Compound & Space group & Case & Theory & Remark & Result \\
\hline
KPtO6I & P312 & (11-20) surface, 5.2 Å film & HSE06 & - & computed Eg 2.83 eV \\
FeAlF6 (iron aluminum fluoride) & R-3 & - & HSE06 & - & largest sphere-integrated Fe moment magnitude 4.16 μB \\
DyPtIn & P-62m & - & r2SCAN & - & mean interband ε″ (800–2500 nm) 23 \\
Ca2PtGaO6 (calcium platinum gallium oxide) & P21/c & - & r2SCAN & - & shortest Ga–O bond length 1.96 angstrom; shortest Pt–O bond length 1.98 angstrom; shortest Ca–O bond length 2.30 angstrom \\
CsSrMn2I8 & P-3 & - & r2SCAN+U+rVV10 & - & formation energy from the elements -1.12 eV per atom \\
intermetallic LaRhPd & Imma & - & r2SCAN & - & Vzz at the La nucleus 0.62 ×10²¹ V/m²; ηQ(La) 0.84; unsigned quadrupole coupling constant (QCC) of La 3.07 MHz; highest-frequency La NQR line 0.608 MHz; Vzz at the Rh nucleus -8.88 ×10²¹ V/m²; ηQ(Rh) 0.00 \\
intermetallic CaLaMgAg & P4mm & - & r2SCAN & - & bulk modulus K 36 GPa \\
Sr4P2Te & Fd-3m & - & HSE06 & - & computed Eg 2.09 eV \\
CsBrF2 & Pnnm & at 2 gigapascals & HSE06+BSE & - & ground-state direct-exciton binding energy 3.423 eV; optical gap (lowest bright exciton) 3.640 eV \\
BaAc3Fe4O12 (barium actinium iron oxide) & Amm2 & - & r2SCAN+U & - & maximum sphere-projected spin moment 3.82 μB; energy of the lowest competing magnetic order relative to the lowest altermagnetic order -13 meV per magnetic atom \\
intermetallic Sr2Pd4AgSn3 & P-4m2 & - & r2SCAN & - & elastic constant C11 105 GPa; elastic constant C12 54.8 GPa; elastic constant C13 79.9 GPa; elastic constant C33 104 GPa; elastic constant C66 13.3 GPa \\
a-B2O3-SiO2-ZrO2 (40.3 mol% SiO2 and 15.8 mol% ZrO2, balance B2O3) & - & - & r2SCAN+rVV10 & a learned potential made the glass; this method failed its lab check; its conductivities tend to be low & vibrational thermal conductivity at 600 K in the Allen–Feldman model 0.751 W/(m K) \\
K8I3BrCl4 & R-3m & - & r2SCAN+rVV10 & - & n(Cl 3p) per atom summed over filled states 5.8; barycentre of the filled part of the Cl 3p band referenced to the valence band edge Ev -1.72 eV \\
BaWO4(001) covered by SnO(001) & - & - & r2SCAN+rVV10 with HSE06 band edges & - & valence band offset (SnO relative to BaWO4) 3.90 eV; conduction band offset (SnO relative to BaWO4) -2.08 eV \\
PtAs2 & Pa-3 & Te on As's site & HSE06 & further charges may be stable & (+1/0) CTL above the VBM 0.61 eV; (+1/0) CTL below the CBM 0.00 eV \\
Tl2PuO2F4 & C2/m & - & r2SCAN & - & magnetic moment 0.22 Bohr magnetons per atom \\